First-principles data

Crystal  Symmetry  Functional  Result
CoZnSr3O6  C2/c, #15  r²SCAN+U  lattice vibrational entropy at 50 K 14 J/(mol K); lattice vibrational entropy at 100 K 62 J/(mol K); lattice vibrational entropy at 200 K 162 J/(mol K); lattice vibrational entropy at 298 K 244 J/(mol K); lattice vibrational entropy at 600 K 417 J/(mol K); lattice vibrational entropy at 1000 K 552 J/(mol K)
TiAg2Li2S4  I-42m, #121  r2SCAN  lattice vibrational entropy at 50 K 43.2 J/(mol K); lattice vibrational entropy at 100 K 100.8 J/(mol K); lattice vibrational entropy at 200 K 203.4 J/(mol K); lattice vibrational entropy at 298 K 279.9 J/(mol K); lattice vibrational entropy at 600 K 427.5 J/(mol K); lattice vibrational entropy at 1000 K 540.9 J/(mol K)
NaLuP2S6  P-1  r2SCAN  lattice vibrational entropy at 50 K 36 J/(mol K); lattice vibrational entropy at 100 K 100 J/(mol K); lattice vibrational entropy at 200 K 209 J/(mol K); lattice vibrational entropy at 298 K 290 J/(mol K); lattice vibrational entropy at 600 K 449 J/(mol K); lattice vibrational entropy at 1000 K 573 J/(mol K)
Pd2MgCa2  Immm, #71  r2SCAN  lattice vibrational entropy at 50 K 22.5 J/(mol K); lattice vibrational entropy at 100 K 69.0 J/(mol K); lattice vibrational entropy at 200 K 139.5 J/(mol K); lattice vibrational entropy at 298 K 186.0 J/(mol K); lattice vibrational entropy at 600 K 271.0 J/(mol K); lattice vibrational entropy at 1000 K 334.5 J/(mol K)
Ta2BaF12  P1, #1  r2SCAN  lattice vibrational entropy at 50 K 74 J/(mol K); lattice vibrational entropy at 100 K 165 J/(mol K); lattice vibrational entropy at 200 K 316 J/(mol K); lattice vibrational entropy at 298 K 430 J/(mol K); lattice vibrational entropy at 600 K 664 J/(mol K); lattice vibrational entropy at 1000 K 849 J/(mol K)
tetracalcium trialuminate (Ca4Al6O13)  I-43m, #217  r2SCAN  lattice vibrational entropy at 50 K 23 J/(mol K); lattice vibrational entropy at 100 K 92 J/(mol K); lattice vibrational entropy at 200 K 248 J/(mol K); lattice vibrational entropy at 298 K 389 J/(mol K); lattice vibrational entropy at 600 K 713 J/(mol K); lattice vibrational entropy at 1000 K 984 J/(mol K)
KTeOF3  P2_1, #4  r2SCAN  lattice vibrational entropy at 50 K 32.4 J/(mol K); lattice vibrational entropy at 100 K 75.6 J/(mol K); lattice vibrational entropy at 200 K 142.8 J/(mol K); lattice vibrational entropy at 298 K 191.4 J/(mol K); lattice vibrational entropy at 600 K 286.8 J/(mol K); lattice vibrational entropy at 1000 K 361.2 J/(mol K)
GaMnLa3Se7  P6_3, #173  r²SCAN+rVV10  lattice vibrational entropy at 50 K 65 J/(mol K); lattice vibrational entropy at 100 K 185 J/(mol K); lattice vibrational entropy at 200 K 359 J/(mol K); lattice vibrational entropy at 298 K 472 J/(mol K); lattice vibrational entropy at 600 K 677 J/(mol K); lattice vibrational entropy at 1000 K 829 J/(mol K)
EuSnTeO6  P312  r2SCAN  lattice vibrational entropy at 50 K 17.1 J/(mol K); lattice vibrational entropy at 100 K 54.0 J/(mol K); lattice vibrational entropy at 200 K 127.8 J/(mol K); lattice vibrational entropy at 298 K 190.8 J/(mol K); lattice vibrational entropy at 600 K 326.7 J/(mol K); lattice vibrational entropy at 1000 K 436.5 J/(mol K)
Ag4K2S3  C2/m, #12  r2SCAN  lattice vibrational entropy at 50 K 76.5 J/(mol K); lattice vibrational entropy at 100 K 172.8 J/(mol K); lattice vibrational entropy at 200 K 305.1 J/(mol K); lattice vibrational entropy at 298 K 389.7 J/(mol K); lattice vibrational entropy at 600 K 543.6 J/(mol K); lattice vibrational entropy at 1000 K 657.9 J/(mol K)
TaGe  P2_13, #198  r2SCAN  lattice vibrational entropy at 50 K 5.6 J/(mol K); lattice vibrational entropy at 100 K 21.6 J/(mol K); lattice vibrational entropy at 200 K 48.6 J/(mol K); lattice vibrational entropy at 298 K 67.0 J/(mol K); lattice vibrational entropy at 600 K 100.8 J/(mol K); lattice vibrational entropy at 1000 K 126.0 J/(mol K)
Y3NaSiS7  P6_3, #173  r2SCAN  lattice vibrational entropy at 50 K 23 J/(mol K); lattice vibrational entropy at 100 K 91 J/(mol K); lattice vibrational entropy at 200 K 226 J/(mol K); lattice vibrational entropy at 298 K 326 J/(mol K); lattice vibrational entropy at 600 K 522 J/(mol K); lattice vibrational entropy at 1000 K 672 J/(mol K)
ZrMg2BiO6  R3, #146  r2SCAN  lattice vibrational entropy at 50 K 10 J/(mol K); lattice vibrational entropy at 100 K 40 J/(mol K); lattice vibrational entropy at 200 K 118 J/(mol K); lattice vibrational entropy at 298 K 189 J/(mol K); lattice vibrational entropy at 600 K 343 J/(mol K); lattice vibrational entropy at 1000 K 465 J/(mol K)
IrO2F  Cc  r2SCAN  lattice vibrational entropy at 100 K 17.2 J/(mol K); lattice vibrational entropy at 200 K 47.6 J/(mol K); lattice vibrational entropy at 298 K 74.8 J/(mol K); lattice vibrational entropy at 600 K 133.6 J/(mol K); lattice vibrational entropy at 1000 K 182.0 J/(mol K)
SnMgCu2Te4  P-42m, #111  r²SCAN+rVV10  lattice vibrational entropy at 50 K 59.2 J/(mol K); lattice vibrational entropy at 100 K 140.8 J/(mol K); lattice vibrational entropy at 200 K 256.8 J/(mol K); lattice vibrational entropy at 298 K 331.2 J/(mol K); lattice vibrational entropy at 600 K 468.0 J/(mol K); lattice vibrational entropy at 1000 K 569.6 J/(mol K)
MAX-phase Ti2GeC  -  r2SCAN  lattice vibrational entropy at 50 K 4.8 J/(mol K); lattice vibrational entropy at 100 K 20.4 J/(mol K); lattice vibrational entropy at 200 K 54.8 J/(mol K); lattice vibrational entropy at 298 K 84.0 J/(mol K); lattice vibrational entropy at 600 K 145.2 J/(mol K); lattice vibrational entropy at 1000 K 194.0 J/(mol K)